DFT results

| Crystal | Symmetry | Theory | Unit-cell volume (8 atoms) [Å³] | Volume per atom [Å³] |
|---|---|---|---|---|
| Mo3Ta | Cmmm, #65 | PET-OMAD-S (machine-learned potential) | 126.7 | 15.84 |